Computed values

Calculations on orthorhombic VPaRbO4 [Imma, #74] with hybrid DFT (HSE06) yield a sizes of the largest moments within atomic spheres (V) of 2.27 μB. With PBEsol+DMFT, we obtain for VSnPt2S8 [P3m1] a largest lasting moment of a d shell in the paramagnet of 1.087 μB, a largest instantaneous moment of a d shell of 1.979 μB and a mass enhancement of the quasiparticles of 1.877. With DFT (r2SCAN), we obtain for Zr2RuO6 [Pc] a largest atomic moment of 1.15 μB, a magnetisation of 0.01 T and a size of the spin polarisation at Fermi level of 15 %. Calculations on tetragonal Ir2PuSi2 [P4/nmm, #129] (+0.75% strain applied along the [110] axis) with DFT (PBEsol) (remark: not the ground state) yield a mean transverse strain of -0.245 %. Calculations on Cs6BiSbSe6 [R3m] with hybrid DFT (HSE06) yield an electron effective mass of 0.61 m_e. Calculations on orthorhombic ZnMgSiO4 [Cmc21, #36] with DFT (PBEsol) yield a formation energy of -2.30 eV/atom. Calculations on monoclinic BaBiC2O6 [C2/c, #15] with DFT (r2SCAN) yield an electrons per atom (filled shells, C 2p) of 1.3, a band centre from the Fermi level (filled shells, C 2p) of -7.91 eV, an electrons per atom (filled shells, O 2p) of 4.7 and a band centre from the Fermi level (filled shells, O 2p) of -5.14 eV. With DFT (r2SCAN), we obtain for orthorhombic MgCaB14 [Imma, #74] a quadrupole coupling size (Mg) of 16.6 MHz and a highest NQR line (Mg) of 4.45 MHz. With DFT (r2SCAN), we obtain for triclinic CaAs3 [P-1, #2] an elastic constant (C24) of -18.8 GPa, an elastic constant (C25) of 6.9 GPa, an elastic constant (C26) of 0.8 GPa, an elastic constant (C34) of 12.9 GPa, an elastic constant (C35) of -0.8 GPa and an elastic constant (C36) of -6.3 GPa. With DFT (r2SCAN), we obtain for FeTa4S8 [P63/mmc] a log moment slope with log volume of 0.31 and a hydrostatic bulk modulus of 72.6 GPa. Calculations on orthorhombic VAu2Sb [Pmma, #51] with r²SCAN+rVV10 yield a formation energy of -0.12 eV/atom. Calculations on ScAl3N4 [Amm2] (-0.8% uniaxial strain along [010]) with DFT (PBEsol) yield a calculated smallest direct gap of 3.130 eV. Calculations on monoclinic Ag2ThSr2S5 [C2/m, #12] with SG4 yield an electron effective mass of 0.52 m_e. With DFT (r2SCAN), we obtain for KAgO [I4/mmm] (at 300 K) a lattice thermal conductivity of 2.6 W/(m K), an isotopically pure lattice thermal conductivity of 2.7 W/(m K), a lattice thermal conductivity in 100 nm grains of 1.8 W/(m K), a lattice thermal diffusivity of 1.6 mm²/s, an isochoric heat capacity of 1.69 MJ/(m³ K) and a heat capacity weighted anharmonic linewidth percent of frequency of 2.3. Calculations on AuGa [Pnma] with DFT (r2SCAN) yield a resistivity times mean free path along worst axis of 19.2 ×10⁻¹⁶ Ω m². Calculations on Nb6CoAl2 [P-62m] with DFT (r2SCAN) yield an elastic constant (C11) of 281 GPa, an elastic constant (C12) of 107 GPa, an elastic constant (C13) of 141 GPa, an elastic constant (C33) of 252 GPa and an elastic constant (C44) of 81.3 GPa.